Computed values

With r2SCAN, we obtain for melt-quenched amorphous Cu66Ni19P15 (remark: a learned potential made the glass; this method failed its lab check) a κ_total(100 K) of 2.53 W/mK, a κ_total(150 K) of 3.59 W/mK, a κ_total(200 K) of 4.61 W/mK, a κ_total(250 K) of 5.61 W/mK, a κ_total(400 K) of 8.56 W/mK and a κ_total(500 K) of 10.5 W/mK. Calculations on amorphous Ca40Zr40Cu20 with r2SCAN (remark: a learned potential made the glass; the alloy has partly unmixed; this method failed its lab check) yield a κ_total(100 K) of 1.74 W/mK, a κ_total(150 K) of 2.49 W/mK, a κ_total(200 K) of 3.22 W/mK, a κ_total(250 K) of 3.94 W/mK, a κ_total(400 K) of 6.10 W/mK and a κ_total(500 K) of 7.54 W/mK. Calculations on amorphous Zr53B25Nb22 with r2SCAN (remark: a learned potential made the glass; this method failed its lab check) yield a κ_total(600 K) of 9.50 W/mK. Calculations on melt-quenched amorphous Zr41Ca27Hf23Cu9 with r2SCAN (remark: a learned potential made the glass; the alloy has partly unmixed; this method failed its lab check) yield a κ_total(600 K) of 7.80 W/mK.